Simulation summary

Q: What does HSE06 give for Mg(OH)F [Pnma]?
A: The theoretical band gap is 6.89 eV.

Task: estimate the HSE06 result for a V_{P}-N_{P} pair in cubic GaP (remark: N_P–v_P can rearrange into a lower defect).
Answer: total magnetization for charge state q = +3 0 Bohr magnetons, total magnetization for charge state q = +1 0 Bohr magnetons and total magnetization for charge state q = -1 0 Bohr magnetons

Task: estimate the r²SCAN+rVV10 result for I4/mmm La2BiO2(103) on Cmcm YGe3(010).
Answer: W_sep 1.50 J m-2, minimum interfacial distance 2.21 Å and work function of the film minus that of the substrate 0.976 eV

Q: What does r2SCAN give for Ba3Si4 [P4_2/mnm]?
A: The average phonon frequency is 169 cm^-1, the equivalent Debye temperature for the first phonon frequency moment is 324 K, the maximum phonon gap is 115 cm^-1, the zero-point energy is 31.4 meV per atom and the c_v at 298 K is 0.309 J g⁻¹ K⁻¹.

Q: What does r²SCAN with spin–orbit coupling give for Cu2ZnSiSe2S2 [Fmm2]?
A: The thermoelectric power of the undoped crystal parallel to the a axis at 900 K is -321 μV K⁻¹, the Seebeck coefficient S_b of the undoped material at 900 K is -545 μV K⁻¹ and the intrinsic S_cc(900 K) is -500 μV K⁻¹.

Q: What does r2SCAN give for Hf5Co4Pt [P4/mmm]?
A: The enthalpy of formation is -0.53 eV per atom.

Q: What does HSE06 give for Zr2Mo2CN3 [Cmmm] (in the Zr2Nb2CN3 lattice)?
A: The theoretical band gap is 0.00 eV.

Task: estimate the PET-OMat-S (machine-learned potential) result for Pb2SiGe3 [Cm] (under 2 GPa).
Answer: average volume per atom 27.8 Å³ per atom

Q: What does PBEsol+DMFT at 600 K with a fixed double counting give for Ta4Nb4Ru [I4/mmm]?
A: The percentage of magnetic-ion-derived states at the poorer edge of the DMFT gap E_g, reported as 0 if E_g is zero or set by a wide band is 0.00 %.

Task: estimate the r²SCAN+rVV10 shifted to the HSE06 gap result for Ca4Sb2Te [I-42d].
Answer: theoretical blueshift of the absorption onset from the bandgap 0.29 eV, photon energy hν at the 10 per micron onset of direct absorption 2.40 eV, α_direct at λ = 589 nm 0.20 per μm and ideal solar cell efficiency for a 0.5 μm thick absorber with direct absorption only 16.5 %

Q: What does r²SCAN+rVV10 give for Sc(HCO2)3 [R-3c]?
A: The mean Bader effective charge Q_B of Sc is 2.22 e, the mean Bader effective charge Q_B of H is 0.11 e, the mean Bader effective charge Q_B of C is 1.74 e and the mean Bader effective charge Q_B of O is -1.30 e.

Q: What does PBEsol give for the Co2Ni8Zn(001) surface [C2/m] (slab thickness = 10.6 Å)?
A: The surface energy σ is 2.96 J m-2.

Q: What does r²SCAN+U give for Sr3Cr2O8 [P-1]?
A: The Curie temp. is 17 K, the T_MF is 33 K, the Curie–Weiss θ is 33 K, the magnon bandwidth W is 34 meV, the spin-wave stiffness constant D is 25 meV Å² and the exchange constant A is 0.11 pJ/m.

Q: What does r2SCAN give for the NbWGe4(100) surface [C2/m] (slab thickness = 12.5 Å)?
A: The average nearest-neighbor distance ⟨d_NN⟩ is 2.678 Å, the slab thickness between the outermost nuclei is 10.91 Å and the minimum distance between any two atoms is 2.625 Å.

Q: What does HSE06 with spin–orbit coupling give for an In0.25Ga0.75As0.875Sb0.125/InxAl1−xAs (x = 0.375) heterostructure on InP(110)?
A: The band offset CBM(second layer) − CBM(first layer) is 0.577 eV, the band offset VBM(first layer) − VBM(second layer) is 0.465 eV, the theoretical band gap of the first layer is 0.517 eV and the theoretical band gap of the second layer is 1.559 eV.

Task: estimate the r2SCAN result for BaAgIn [C2/m].
Answer: DOS at the Fermi level 0.43 per eV per atom